Computed values

compound, space group, system, method, remark, result
NiHfAs2, Pnma, "(001) surface, 6.5 Å film", PBEsol+DMFT, -, γ_el 6.572 mJ/(mol K²)
rhombohedral SrCeN2, R-3m, -, r²SCAN, -, heat capacity at 50 K and constant volume 19.6 J/(mol K); heat capacity at 100 K and constant volume 49.6 J/(mol K); heat capacity at 200 K and constant volume 78.4 J/(mol K); heat capacity at 298 K and constant volume 88.8 J/(mol K); heat capacity at 600 K and constant volume 96.8 J/(mol K); heat capacity at 1000 K and constant volume 98.8 J/(mol K)
amorphous Hf0.78Al0.22O1.89, -, -, r2SCAN+rVV10, a learned potential made the glass, vibrational entropy at 300 K 2.26 k_B per atom; zero-point energy 72.2 meV/atom
tetragonal MoCu, P4/mmm, "(101) face, 8.7 Å film", PBEsol+DMFT, -, γ_el 3.694 mJ/(mol K²)
Au2Sn, I4/mmm, -, PET-OMAD-S (machine-learned potential), -, lowest zone-center optical phonon frequency (negative if imaginary) 75.78 cm-1; mean linear expansion coefficient α at 300 K 22.37 10⁻⁶/K; linear thermal expansivity normal to the c-axis at 300 K 33.23 10⁻⁶/K; CTE ∥ c at 300 K 0.653 10⁻⁶/K; Grüneisen coefficient at a temperature of 300 K 3.209; constant-pressure heat capacity at 300 K 78.54 J/(mol K)
Y3Cu2Zn, P4/mmm, -, r²SCAN, -, E above hull 13 meV/atom; atomization energy per atom 3.88 eV per atom; Fermi-level density of states 0.60 per eV per atom; bare electronic specific heat coefficient γ 8.40 mJ/(mol K²); ρ 5.95 g/cm3
tetragonal WRhNiAg, P4mm, -, PBEsol+DMFT, -, γ_el 15.056 mJ/(mol K²)
trigonal Gd3YC2Te2, P3m1, -, r²SCAN, -, E above hull 18 meV/atom; atomization energy per atom 5.51 eV per atom; Fermi-level density of states 0.11 per eV per atom; bare electronic specific heat coefficient γ 2.08 mJ/(mol K²); ρ 7.57 g/cm3; formation enthalpy with spin-orbit coupling -1.018 eV per atom
monoclinic Mg5In5Sn2, C2/m, -, r²SCAN, -, E above hull 78 meV/atom; atomization energy per atom 2.34 eV per atom; Fermi-level density of states 0.37 per eV per atom; bare electronic specific heat coefficient γ 10.4 mJ/(mol K²); ρ 5.46 g/cm3; formation enthalpy with spin-orbit coupling -0.081 eV per atom
InCrSe3, Pnma, -, r2SCAN+rVV10, -, heat capacity at 50 K and constant volume 40.5 J/(mol K); heat capacity at 100 K and constant volume 81.0 J/(mol K); heat capacity at 200 K and constant volume 110.0 J/(mol K); heat capacity at 298 K and constant volume 117.5 J/(mol K); heat capacity at 600 K and constant volume 123.0 J/(mol K); heat capacity at 1000 K and constant volume 124.0 J/(mol K)
Mg2SnSiN4, I-42m, -, r²SCAN, -, phonon entropy at 50 K 4.0 J/(mol K); phonon entropy at 100 K 20.0 J/(mol K); phonon entropy at 200 K 64.0 J/(mol K); phonon entropy at 298 K 108.8 J/(mol K); phonon entropy at 600 K 219.2 J/(mol K); phonon entropy at 1000 K 314.4 J/(mol K)
trigonal HgSbP, P3m1, -, r2SCAN+rVV10, -, E above hull 122 meV/atom; atomization energy per atom 2.24 eV per atom; Fermi-level density of states 0.26 per eV per atom; bare electronic specific heat coefficient γ 1.83 mJ/(mol K²); ρ 8.17 g/cm3; formation enthalpy with spin-orbit coupling 0.126 eV per atom
orthorhombic Ca2Ir2Ni, Immm, "(100) face, 4.3 Å film", PBEsol+DMFT, -, γ_el 13.430 mJ/(mol K²)
hexagonal Hf3Pt2CuZn3, P-62m, -, r²SCAN, -, E above hull 0.0 meV/atom; atomization energy per atom 5.00 eV per atom; Fermi-level density of states 0.60 per eV per atom; bare electronic specific heat coefficient γ 12.69 mJ/(mol K²); ρ 13.16 g/cm3; formation enthalpy with spin-orbit coupling -0.700 eV per atom
tetragonal Nb2N, P42/mnm, -, PBEsol+DMFT, -, γ_el 6.258 mJ/(mol K²)
rhombohedral Sc2Co3Ga, R-3m, -0.5% uniaxial strain along [1-100], PBEsol+DMFT, -, γ_el 19.668 mJ/(mol K²)
tetragonal Y2RuAgC, P4/mmm, -, r²SCAN, -, E above hull 0.0 meV/atom; atomization energy per atom 5.44 eV per atom; Fermi-level density of states 0.43 per eV per atom; bare electronic specific heat coefficient γ 5.05 mJ/(mol K²); ρ 6.87 g/cm3
cubic Li2PdGa, F-43m, -, r²SCAN, -, heat capacity at 50 K and constant volume 23.6 J/(mol K); heat capacity at 100 K and constant volume 48.8 J/(mol K); heat capacity at 200 K and constant volume 76.8 J/(mol K); heat capacity at 298 K and constant volume 87.6 J/(mol K); heat capacity at 600 K and constant volume 96.4 J/(mol K); heat capacity at 1000 K and constant volume 98.4 J/(mol K)
HP-LaPdSn, -, +3% uniaxial strain along [11-20], PBEsol+DMFT, -, γ_el 2.205 mJ/(mol K²)
monoclinic Ni3AgSn2Sb, Cm, -, PBEsol+DMFT, -, γ_el 9.177 mJ/(mol K²)
tetragonal Ti3MnPd4, P4/mmm, -, PBEsol+DMFT, -, γ_el 15.160 mJ/(mol K²)
orthorhombic Rb2PtS2, Immm, -, r2SCAN+rVV10, -, heat capacity at 50 K and constant volume 51.5 J/(mol K); heat capacity at 100 K and constant volume 84.0 J/(mol K); heat capacity at 200 K and constant volume 109.0 J/(mol K); heat capacity at 298 K and constant volume 117.0 J/(mol K); heat capacity at 600 K and constant volume 122.5 J/(mol K); heat capacity at 1000 K and constant volume 124.0 J/(mol K)
amorphous Si47Al25Zn16La12 oxide, -, -, r2SCAN+rVV10, a learned potential made the glass, vibrational entropy at 300 K 2.01 k_B per atom; zero-point energy 89.7 meV/atom
W4BeB3, Pmm2, -, r²SCAN, -, E above hull 9 meV/atom; atomization energy per atom 7.15 eV per atom; Fermi-level density of states 0.36 per eV per atom; bare electronic specific heat coefficient γ 6.72 mJ/(mol K²); ρ 15.27 g/cm3; formation enthalpy with spin-orbit coupling -0.350 eV per atom